r²SCAN predicts that orthorhombic Li4GeO4 [Cmcm] has a theoretical density of 3.19 g cm⁻³, an energy relative to competing phases of -32 meV/atom and an E_coh of 4.54 eV per atom.
r²SCAN+rVV10 gives orthorhombic Cs2GdCl5 [Cmcm] a theoretical density of 3.40 g cm⁻³, an energy relative to competing phases of 29 meV/atom and an E_coh of 4.10 eV per atom.
GGA-PBEsol predicts that tetragonal Ca3Sc5Al4 [P4/mmm] has a theoretical density of 2.63 g cm⁻³ and a total DOS at the Fermi energy of 0.64 per eV per atom.
r²SCAN predicts that orthorhombic Ca2Ge has a theoretical density of 3.04 g cm⁻³, an energy relative to competing phases of -74 meV/atom and an E_coh of 3.41 eV per atom.
r²SCAN gives orthorhombic CaNiSb [Pnma] a theoretical density of 5.93 g cm⁻³, an energy relative to competing phases of 14 meV/atom, an E_coh of 3.83 eV per atom and a total DOS at the Fermi energy of 0.54 per eV per atom.
As measured, CsYCdSe3 (Cmcm) has a density of 5.114 g/cm³ (orthorhombic, 153 K, calculated from X-ray cell). GGA-PBE predicts that orthorhombic CsYCdSe3 [Cmcm] has a theoretical density of 4.81 g cm⁻³, an energy relative to competing phases of -6 meV/atom and an E_coh of 3.64 eV per atom.
r²SCAN gives orthorhombic ZnGa4P4S [Imm2] a theoretical density of 4.12 g cm⁻³, an energy relative to competing phases of 26 meV/atom and an E_coh of 3.52 eV per atom.
r²SCAN+rVV10 gives RbAgSe [P4/nmm] a theoretical density of 5.49 g cm⁻³ and an E_coh of 3.01 eV per atom.
r²SCAN gives orthorhombic Ta10Mo2Ni3 [Cmmm] a theoretical density of 14.82 g cm⁻³, an E_coh of 7.06 eV per atom and a total DOS at the Fermi energy of 0.85 per eV per atom.
r²SCAN gives hexagonal GdRhSnH2 [P63/mmc] a theoretical density of 8.69 g cm⁻³, an E_coh of 4.12 eV per atom and a total DOS at the Fermi energy of 0.40 per eV per atom.
As measured, CuAsS (lautite, Pna21) has a density of 4.9 g/cm³ (measured). r²SCAN gives lautite (CuAsS) a theoretical density of 4.90 g cm⁻³, an energy relative to competing phases of -13 meV/atom and an E_coh of 3.48 eV per atom.
r²SCAN predicts that rhombohedral ZnZr(BO3)2 [R-3] has a theoretical density of 4.59 g cm⁻³, an energy relative to competing phases of 48 meV/atom and an E_coh of 6.38 eV per atom.
GGA-PBE predicts that cubic Mg2CoH7 [Fm-3m] has a theoretical density of 2.86 g cm⁻³, an energy relative to competing phases of 125 meV/atom and an E_coh of 2.48 eV per atom.
r²SCAN predicts that hexagonal KNb3Se6 [P6322] has a theoretical density of 4.81 g cm⁻³, an E_coh of 4.70 eV per atom and a total DOS at the Fermi energy of 0.62 per eV per atom.
r²SCAN gives scheelite-type NaTcO4 a theoretical density of 3.74 g cm⁻³, an energy relative to competing phases of -143 meV/atom and an E_coh of 4.89 eV per atom.
In the lab, MgB4 (Pnma) shows a density of 2.495 g/cm³ (pycnometry). r²SCAN predicts that orthorhombic MgB4 [Pnma] has a theoretical density of 2.53 g cm⁻³, an energy relative to competing phases of -7 meV/atom and an E_coh of 5.47 eV per atom.